BiTeSe (space group C2/m, monoclinic); r2SCAN+rVV10; conduction-band effective mass: 0.14 m_0
SrCa5Mg6 (space group Cmmm); r2SCAN meta-GGA; Sr 4d PDOS at EF (states/eV/Sr atom): 1.20; Ca 3d PDOS at EF (states/eV/Ca atom): 0.82
Ba6Sb2AsSe (space group P21/c, monoclinic); r2SCAN+rVV10; volume: 43.0 A^3/atom
ScBr2Cl (space group C2/m, monoclinic); HSE06+BSE; electron–hole binding energy of the lowest direct excitonic state: 1.139 eV; lowest bright exciton energy: 3.328 eV; index of refraction at 589 nm (excitons included): 2.110
Pd2AuSi4 (space group R-3m); r2SCAN meta-GGA; asymmetry parameter η of the Pd EFG tensor: 0.00
CrCe2N3 (space group Immm, orthorhombic); r2SCAN meta-GGA; volume: 13.6 A^3/atom
In4La3Si (space group I4/mcm, tetragonal); r2SCAN meta-GGA; ρλ product along the least favorable axis: 31.6 ×10⁻¹⁶ Ω m²
P2S2Se (space group Immm); r2SCAN meta-GGA; D_calc: 3.665 g/cm³; mean nearest-neighbor separation: 2.421 Å; lattice parameter a: 3.496 Å; lattice parameter b: 4.913 Å; lattice parameter c: 10.82 Å; mean distance between the phosphorus site and the 6 closest atoms: 2.470 Å
CuPd (110) on HfO2 (−111) (baddeleyite type); r2SCAN+rVV10 (remark: this method failed a lab check: a work of adhesion's change between two substrates); reversible work per unit area to separate the interface into two free surfaces: 1.28 J/m2; W_adh (upper limit 2 × metal surface energy): 1.28 J/m2; contact angle: 110 degrees
WO3 (space group Pm-3m, cubic), +6.75% shear strain between [001] and [110]; HSE06 hybrid DFT (remark: doubtful); min. optical phonon freq. at Γ (imag. as negative): -355.5 cm-1
monoclinic Ga2O3, As interstitial (As_i); HSE06 hybrid DFT (remark: further charges may be stable); emission FWHM at 300 K for hole capture in charge state 0: 0.70 eV
GaVO4 (space group Cmcm); r2SCAN meta-GGA; mean clamped-ion dielectric constant: 4.141; n_avg (long-wavelength limit, mean over directions): 2.035
RhZnF5 (space group C2/c, monoclinic), H interstitial (H_i); r2SCAN with HSE06 band edges; emission FWHM at 300 K for hole capture in charge state 0: 0.54 eV
Cu2TlKCl6 (space group R-3, rhombohedral); r2SCAN+rVV10 shifted to the HSE06 gap; real part of the refractive index at 589 nm with the electric field perpendicular to c: 3.23; nc(589 nm): 2.38
grossite Al4CaO7; r2SCAN meta-GGA; average Ca vibrational frequency ωav: 213 cm-1; average Al vibrational frequency ωav: 479 cm-1; average O vibrational frequency ωav: 495 cm-1
AuAg3Ba3 (space group C2/m, monoclinic); r2SCAN meta-GGA; average Bader charge of Ba: 1.19 e; average Bader charge of Ag: -0.86 e; average Bader charge of Au: -1.01 e
scheelite-type YAsO4; r2SCAN meta-GGA; D_calc: 5.41 g/cm³; E_compound − E_competing phases: 7 meV atom⁻¹; energy of cohesion: 5.67 eV/atom [lab value: YAsO4 (chernovite, I41/amd): density 4.866 g/cm³ (single crystal, calculated from X-ray cell)]
BiDyRb2Se4 (space group P2/m, monoclinic); r2SCAN+rVV10 (remark: 4f levels left out); E_above_hull: 0.0 meV atom⁻¹; D_calc: 5.78 g/cm³
ThNF (space group R-3m, rhombohedral), C-on-N substitution (C_N), in the growth that favours it most; r2SCAN with HSE06 band edges; defect formation energy at the valence band maximum (q = 0): 1.71 eV; defect formation energy at the valence band maximum (q = -1): 2.58 eV
LaInAs2O8 (space group I-4, tetragonal); r2SCAN meta-GGA; E_above_hull: 67 meV atom⁻¹; energy of cohesion: 4.94 eV/atom; D_calc: 6.06 g/cm³
Mo3Si/Si (110) metal-semiconductor junction; r2SCAN meta-GGA; interface energy E_int: 1.28 J/m2
Au4ZrSc (space group P4/mmm, tetragonal); r2SCAN meta-GGA; interband imaginary permittivity ε″ at 3 eV: 11; interband imaginary permittivity ε″ at 5 eV: 13
Be2CuPt3 (space group P4/mmm, tetragonal); r2SCAN meta-GGA; reflectance at a wavelength of 450 nm: 58 %; reflectance at a wavelength of 550 nm: 55 %; reflectance at a wavelength of 633 nm: 55 %; reflectance at a wavelength of 650 nm: 55 %
PbAu3Mg4 (space group R-3m, rhombohedral); DFT (PBEsol); electronic density of states near the Fermi level (within about 0.2 eV): 0.324 states/eV per atom; G_Hill: 21.78 GPa; aggregate Young's modulus Y (VRH): 59.35 GPa; single-crystal elastic constant C11: 121.8 GPa; single-crystal elastic constant C12: 59.40 GPa; single-crystal elastic constant C13: 52.16 GPa